[r2SCAN meta-GGA] HfCuGe (space group Pnma, #62): net moment = 0.00 μB/formula unit
[HSE06 hybrid DFT] Fe₃Co₂Ni₇ (space group C2, #5) (remark: another spin order may be lower): net magnetic moment = 18.56 μB per formula unit
[r²SCAN+rVV10] Ta5SnAs4 (space group I41): total magnetic moment per formula unit = 0.00 μB
[r²SCAN+D3(BJ)] CuAl₂GeO₆ (space group P-3m1, #164) (remark: another spin order may be lower): magnetic moment = 1.12 μB per formula unit
[r2SCAN meta-GGA] Sc₆SiS₅ (space group C2/m, #12): magnetic moment per formula unit = 0.00 μB
[DFT (PBEsol)] BaMnO3 (space group P63mc) (remark: in its own antiferromagnetic order): total spin moment = 0.00 μB per formula unit
[r2SCAN meta-GGA] CaSc₄Au₅ (space group P4/mmm, #123): net magnetic moment = 0.00 μB/formula unit
[r²SCAN+rVV10] Sc₉In₃N₂ (space group P-3m1, #164) (remark: the magnetic order is undecided): magnetic moment = 2.54 μB/formula unit
[r²SCAN+U] Ba₂CuScO₄ (space group P4/mmm, #123): magnetic moment = 0.00 μB per formula unit
[HSE06 hybrid DFT] PrRuGe (space group P4/nmm, #129) (remark: other calculations of this phase find no net moment): total magnetic moment = 2.58 μB/formula unit
[DFT (PBEsol)] FePdPt2 (space group Pmmm): net magnetic moment = 0.00 μB per formula unit
[r²SCAN+U] UV₂O₆ (space group P-31m, #162): magnetic moment = 4.00 μB per formula unit
[BEEF-vdW] Cu₄P₆N₁₂O (space group I-43m, #217) (remark: another spin order may be lower): total magnetic moment per formula unit = 3.96 μB
[r²SCAN+rVV10] Sc2Zn5 (space group P4/mbm): total spin moment per formula unit = 0.00 μB
[r2SCAN meta-GGA] Zr₁₁Ni₈ (space group Immm, #71): magnetic moment per formula unit = 0.00 μB
[DFT (PBE)] Sc₅Pt₈Al₃ (space group Pm-3m, #221): magnetic moment = 0.00 μB per formula unit